Calculated properties

## CuBS2 [I-42d]
PBEsol, quasi-harmonic to first order, at constant pressure, with the electrons' part, if any results
molar heat capacity C_p at 300 K using the PBEsol functional: 78.4 J/(mol K)

## LuAu2Si2 [I4/mmm]
PBEsol, quasi-harmonic to first order, at constant pressure results
molar heat capacity C_p at 300 K using the PBEsol functional: 120.5 J/(mol K)

## orthorhombic Ru2PmCP [Cmcm]
PBEsol, quasi-harmonic to first order, at constant pressure results
molar heat capacity C_p at 300 K using the PBEsol functional: 107.0 J/(mol K)

## cubic GaZnPt [F-43m]
PBEsol, quasi-harmonic to first order, at constant pressure, with the electrons' part, if any results
molar heat capacity C_p at 300 K using the PBEsol functional: 73.8 J/(mol K)

## AlB2-type NbB2
PBEsol, quasi-harmonic to first order, at constant pressure results
molar heat capacity C_p at 300 K using the PBEsol functional: 50.1 J/(mol K)
measured: heat capacity 47.78 J/(mol K)

## orthorhombic GaPrSb2 [C2221]
PBEsol, quasi-harmonic to first order, at constant pressure, with the electrons' part, if any results
molar heat capacity C_p at 300 K using the PBEsol functional: 99.6 J/(mol K)

## trigonal Al4Zn4YP8 [P3m1]
PBEsol, quasi-harmonic to first order, at constant pressure, with the electrons' part, if any results
molar heat capacity C_p at 300 K using the PBEsol functional: 372 J/(mol K)

## K2NiF4-type Rb2MgF4 [I4/mmm]
PBEsol, quasi-harmonic to first order, at constant pressure, with the electrons' part, if any results
molar heat capacity C_p at 300 K using the PBEsol functional: 163.1 J/(mol K)